DFT results

| Compound | Symmetry | System | Theory | Mean surface energy [J/m²] | Filled surface states above valence top [eV] | Empty surface states below conduction bottom [eV] | Mean tensile surface stress averaged over directions [N/m] |
|---|---|---|---|---|---|---|---|
| SrCaF4 | R-3m | (0001) surface, ending in F over Ca and, on the other side, ending in F over Sr | r²SCAN | 0.48 | 0.31 | 0.20 | 1.4 |